Crystal; Symmetry; Method; Remark; Result
HfGe2Si3N8; Pm; PET-MAD-S 1.6 (machine-learned potential); -; cell volume V (14 atoms) 167.3 Å³
GaSc6YN8; Pm; LDA; -; "cell volume V (Z = 1) 178.7 Å³; volume per atom 11.17 Å³"
Al2InYN4; C2/m; r2SCAN; -; "cell volume V 174.6 Å³; number of atoms in the cell 16"
HgMn2SeTe2; Cm; MACE-MPA-0 (machine-learned potential); not the ground state; "cell volume V (12 atoms) 382.3 Å³; volume per atom 31.85 Å³"
Sc6WO12; R-3; MS1; -; "cell volume V (hexagonal axes, Z = 3) 661.1 Å³; volume per atom 11.60 Å³"
Pd11V; Cmmm; r2SCAN; -; "cell volume V 353.0 Å³; number of atoms in the cell 24"
PbSeS12; Cm; PBE; -; "cell volume V 942.5 Å³; number of formula units Z 2; volume per atom 33.66 Å³"
Ti9O2N4; P-3c1; r2SCAN; -; cell volume V (Z = 2) 333.6 Å³
As2Se3 (arsenic triselenide); C2/m; MACE-MPA-0+D3(BJ) (machine-learned potential); -; "cell volume V 485.4 Å³; number of atoms in the cell 20; volume per atom 24.27 Å³"
ordered Mg0.5Hg0.5SnAs2; I-4; r2SCAN; -; "cell volume V 448.8 Å³; number of atoms in the cell 16"
LaBaS2F; P4/nmm; PBEsol+D3(BJ); -; "cell volume V (10 atoms) 245.0 Å³; volume per atom 24.50 Å³"
SnIrCa; Pnma; r2SCAN; -; cell volume V (12 atoms) 260.9 Å³
antiperovskite SnCa3O; Pm-3m; r2SCAN+rVV10; -; "cell volume V 110.5 Å³; number of atoms in the cell 5"
WNbS2Se2; P3m1; rev-vdW-DF2; -; "cell volume V 119.8 Å³; number of formula units Z 1"
isoferroplatinum (Pt3Fe); -; PBEsol; not the ground state; "cell volume V 57.35 Å³; number of atoms in the cell 4"
In2MoO6; C2/c; r2SCAN+rVV10; -; cell volume V (Z = 4) 441.4 Å³
FeO (iron(II) oxide); Pm-3m; r2SCAN+U; -; "cell volume V 66.18 Å³; number of formula units Z 3"
LaSb3S6; P2_1/c; HSEsol; -; cell volume V (Z = 4) 969.2 Å³
ordered HgS0.25Se0.75; P3m1; Stillinger-Weber (force field); -; cell volume V (8 atoms) 218.7 Å³
Au2V3S6Te; P-62m; PET-MAD-S 1.6 (machine-learned potential); -; "cell volume V 210.2 Å³; number of atoms in the cell 12"
Zn4Pd4Mg; I4/mmm; PBEsol; -; "cell volume V (18 atoms) 256.4 Å³; volume per atom 14.24 Å³"
rhombohedral perovskite cesium germanium iodide; -; r2SCANh; -; "cell volume V (hexagonal axes, Z = 3) 670.2 Å³; volume per atom 44.68 Å³"
Ta2Nb2CN3; Pm; SevenNet-l3i5 (machine-learned potential); -; "cell volume V 89.00 Å³; number of formula units Z 1"
N3S3Cl3; P2_1/m; HSE06+D3; -; "cell volume V 367.9 Å³; number of formula units Z 2"